1. C10H2F4O2S (P-1), at 4 GPa: HSE06+D3(BJ) (remark: without LO-TO splitting) highest zone-center phonon 3354 cm-1
2. tetragonal In$_{3}$CuPt$_{12}$ (P4/mmm, no. 123): r2SCAN field gradient Vzz (Cu) 0.35 ×10²¹ V/m², field gradient's asymmetry (Cu) 0.00, quadrupole coupling size (Cu) 1.87 MHz, highest NQR line (Cu) 0.936 MHz
3. monoclinic Li$_{2}$MgSiS$_{2}$Se$_{2}$ (Pm, no. 6), Pm order with 58% unlike pairs: AK13 (remark: doubtful) electron effective mass 0.91 m_e
4. ScY$_{4}$Sb$_{5}$, (100)-cut slab, about 14 Å thick ({310} on the underlying cubic axes): PBEsol density of states within about 0.2 eV of the Fermi level 0.181 states/eV per atom
5. tetragonal PbCdSeTe (P4/nmm, no. 129): r2SCAN onset of strong absorption (10 per μm) 1.550 eV, refractive index at 193 nm 1.298, extinction coefficient at 193 nm 1.644
6. cubic TaTi$_{2}$Ge (Fm$\bar{3}$m, no. 225): HSE12 theoretical band gap 0.00 eV
7. cubic Zn$_{8}$Se$_{7}$S (F$\bar{4}$3m, no. 216): r2SCAN electronic permittivity 6.28, ionic permittivity 3.10, refractive index 2.51, birefringence 0.000, reflectance below the gap 0.185, electronic polarisability 54.4 Å³ per formula unit
8. K4AtO6 (R-3c): r2SCAN sizes of spin moments (with spin-orbit coupling, O) 0.16 μB, net spin moment (with spin-orbit coupling) 1.00 μB per formula unit
9. monolayer PdS$_{2}$ supported on MoSi$_{2}$ (110): r2SCAN+rVV10 (remark: the sheet didn't stay whole) unrelaxed work of separation 1.595 J/m², spacing 2.301 Å, work function of the contact 4.169 eV, change of vacuum level on adding the sheet 0.877 eV
10. YbBO3 (R-3c), at 600 K: r2SCAN frequency below which heat is carried in 100 nm grains (50%) 75 cm-1, frequency below which heat is carried in 100 nm grains (90%) 221 cm-1
11. Pnna GeAsSe(001) on R-3c TeO3(01-12): r2SCAN+rVV10 with HSE06 band edges valence offset (film less substrate) 2.04 eV, conduction offset (film less substrate) 1.17 eV
12. (10$\bar{1}$1)-oriented rhombohedral Ba$_{2}$TiO$_{6}$Te surface (R3, no. 146): r2SCAN surface energy 0.61 J/m2
13. La5Sn3 (I4/mcm): r2SCAN Curie temperature 326 K, mean field temperature 770 K, Curie Weiss temperature 574 K, magnon bandwidth 1090 meV
14. orthorhombic cobalt(II) chromate (Cmcm, no. 63): r2SCAN+U formation energy -1.59 eV/atom
15. Mn3Fe3Co2Ni2 (P4mm): PBEsol+DMFT largest lasting moment of a d shell in the paramagnet 1.704 μB, largest instantaneous moment of a d shell 2.509 μB, mass enhancement of the quasiparticles 2.639
16. monoclinic SnCdCu$_{2}$Te$_{3}$Se (Cm, no. 8), electron carriers: r2SCAN+SOC (remark: The undoped crystal's own electrons and holes change the coefficient by 10 μV/K or more up to 10¹⁹ per cm³ at 300 K, up to 10¹⁹ at 600 K and up to 10²⁰ at 900 K, and the second set's often at heavier doping and lower temperature too. Those values hang on the gap, and on giving electrons and holes the same relaxation time. r2SCAN usually makes a gap too narrow. HSE06 gives these bands a gap of 0.51 eV) Seebeck coefficient at 300 K (doping 1e+18 per cm³) -83 μV/K, Seebeck coefficient at 300 K (doping 1e+19 per cm³) -124 μV/K, Seebeck coefficient at 300 K (doping 1e+20 per cm³) -50 μV/K
17. (2$\bar{1}$$\bar{1}$2)-oriented trigonal GaGeO$_{3}$ surface (P$\bar{3}$1m, no. 162): r2SCAN surface energy 1.16 J/m2
18. hexagonal Al$_{4}$SiC$_{4}$: r2SCAN rms displacement along one axis at 298 K (Al) 0.062 Å, rms displacement along one axis at 298 K (Si) 0.055 Å, rms displacement along one axis at 298 K (C) 0.060 Å
19. monoclinic ZnNaKSe$_{2}$ (C2/c, no. 15): HSE06 volume 28.3 Å³/atom
20. monoclinic SnIrNi$_{4}$ (C2/m, no. 12): r2SCAN states at the Fermi level per eV per atom of its element (Ni 3d) 0.73, states at the Fermi level per eV per atom of its element (Ir 5d) 1.07, states at the Fermi level per eV per atom of its element (Sn 5s) 0.054, states at the Fermi level per eV per atom of its element (Sn 5p) 0.18
21. orthorhombic PdZnSr$_{2}$O$_{5}$ (Cmc2$_{1}$, no. 36): r2SCAN shifted to the HSE06 gap theoretical onset above band gap 0.59 eV, onset of direct absorption at 10 per μm 3.18 eV, direct absorption at 589 nm 0.00 per μm, efficiency of an ideal solar cell 0.5 μm thick by direct absorption 9.2 %
22. tetragonal AlBa$_{2}$ (I4/mmm, no. 139): r2SCAN+rVV10 interband ε2 (0.5 eV) 46, interband ε2 (0.75 eV) 31, interband ε2 (1 eV) 24, interband ε2 (1.25 eV) 20, interband ε2 (1.5 eV) 13, interband ε2 (2 eV) 11
23. NbMoO5 (P4/nmm): MACE-MPA-0 (machine-learned potential) (remark: without LO-TO splitting) highest zone-center phonon 801 cm-1
24. monoclinic NbTa$_{2}$LaN$_{6}$ (C2/m, no. 12): r2SCAN density 8.31 g/cm³, energy above competing phases 139 meV/atom, cohesive energy 6.71 eV/atom
25. rhombohedral Ga$_{2}$HgS$_{2}$ (R$\bar{3}$m, no. 166): HSE06 theoretical band gap 1.56 eV
26. SrWON2 (P1), F on O's site, site 1a at 0.49 0.0 0.04: HSE06 (remark: further charges may be stable) transition level above valence band (+1/-1) 1.35 eV, transition level below conduction band (+1/-1) 0.05 eV
27. GeSiO4 (P2221): HSE06 density 2.877 g/cm³, mean distance to the nearest neighbour 1.655 Å, lattice constant a 5.045 Å, lattice constant b 7.528 Å, lattice constant c 5.006 Å, mean distance from the Ge site to its 4 nearest neighbours 1.728 Å
28. monoclinic CrNa$_{2}$Br$_{4}$ (C2/m, no. 12): r2SCAN+U+rVV10 field gradient Vzz (Na) -0.39 ×10²¹ V/m², field gradient's asymmetry (Na) 0.05, quadrupole coupling size (Na) 0.977 MHz, highest NQR line (Na) 0.489 MHz, field gradient Vzz (Cr) -5.86 ×10²¹ V/m², field gradient's asymmetry (Cr) 0.13
29. tetragonal lithium scandate (I4$_{1}$/amd, no. 141), Sc on the Li site, in the growth that favours it most: r2SCAN with HSE06 band edges (remark: further charges may be stable) formation energy with Fermi level at valence band top (charge +2) -8.66 eV, formation energy with Fermi level at valence band top (charge +1) -3.84 eV, formation energy with Fermi level at valence band top (charge 0) 1.30 eV
30. Mg3IrCu2 (P-3m1): r2SCAN colour CIELAB (L*) 86, colour CIELAB (a*) 1, colour CIELAB (b*) 2, colour CIELAB (C*) 3
31. orthorhombic Ti$_{2}$Si (Pnma, no. 62): r2SCAN resistivity times mean free path along worst axis 30.0 ×10⁻¹⁶ Ω m²
32. defect chalcopyrite zinc indium telluride: HSE06 theoretical band gap 1.73 eV [expt.: band gap = 1.4 eV (indirect, photoconductivity)]